Calculated properties

Compound  Symmetry  Case  Method  Remark  Surface energy [J/m²]
Ba2MgAu  R3m, #160  (11-20) surface plane, t_film = 19.0 Å  PBEsol  -  0.49
Mg6Y2Zr  P6/mmm, #191  (10-10) surface plane, t_film = 7.7 Å  HSE12s  doubtful: it includes the strain energy of another functional's geometry  0.95
CaZn7Sn8As16  I-4, #82  (213) surface plane  r²SCAN  -  0.68
NaInSb4  F222, #22  (100) surface plane  r²SCAN+rVV10  -  0.30
Fe7Ru2Si9  P-3m1, #164  (11-21) surface plane, NSP calculation  r²SCAN  -  1.98
Sr7PtGa16Te16Se16  P2, #3  (10-1) surface plane  r²SCAN  -  0.26
Sc3Fe5Co  P-3m1, #164  (20-21) surface plane  r²SCAN  -  2.24
Li2IrSi3  P63/mmc  (10-10) surface, 4.3 Å film  MACE-MPA-0 (machine-learned potential)  -  0.72
Sr3Fe2O5  Immm, #71  (101) surface plane, outermost layer a half layer of O, subsurface FeO, O and Sr  r²SCAN+U  -  1.23
Sm5Ag2Sb  I4/mcm, #140  (111) surface plane  r²SCAN+rVV10  -  1.25
L12 NbRu3  -  (111) surface plane  r²SCAN  -  2.41
Ba2As  I4/mmm  (001) surface, ending in half a plane of Ba over As  r²SCAN+rVV10  -  0.52
ZrPdAg  I4mm  (110) surface, 4.9 Å film  r²SCAN  -  1.43
AgCu7P8N16  I-4, #82  (101) surface plane  r²SCAN  may be polar  1.61
ZnGa2GeN4  Pmn21, #31  (110) surface plane  r²SCAN+rVV10  -  1.91
fluorite-type CoF2  -  (110) surface plane, outermost layer CoF2, subsurface CoF2  r²SCAN+U  -  0.79
NiHfAs2  P4/nmm, #129  (100) surface plane, t_film = 5.7 Å  PBEsol  -  1.48
RbBiSiS4  P21/c, #14  (100) surface plane  r²SCAN  perhaps lowered by a distortion  0.22
CrRh2  P-62m, #189  (10-10) surface plane, t_film = 6.1 Å  r²SCAN  doubtful  1.94
Ba4FeNbO8  P21/c  (100) surface  r²SCAN  -  0.62
ZnIn2GeN4  I-42m, #121  (102) surface plane  r²SCAN+rVV10  -  1.88
A15 Mo3Al  Pm-3n  (310) surface  PBEsol  -  3.19
MgNi4O5(O2)2  P2/c, #13  (010) surface plane, outermost layer 2 O, subsurface 2 O and Mg  r²SCAN  -  0.29
hexagonal La2O3  -  (01-12) surface plane  r²SCAN  -  0.87
Ti3Rh2Cd3  P-62m  (11-20) surface  r²SCAN  -  1.68
Ru2WReO8  Pnn2, #34  (011) surface plane  r²SCAN  -  1.39
β′-NbRu  -  (001) surface plane, outermost layer a half layer of Ru, subsurface Nb  r²SCAN  -  2.42
PaNi2OsBe2  Cmmm, #65  (111) surface plane, NSP calculation  LDA  -  2.66
Ag6ZnIn2  Cmcm  (010) surface  r²SCAN  -  0.65
Mg4SiS6  Cc, #9  (11-1) surface plane  r²SCAN  -  0.51
CaZn2P2  P-3m1  (01-11) surface  r²SCAN  -  0.55
pyrochlore La2Hf2O7  -  (331) surface plane  r²SCAN  -  1.33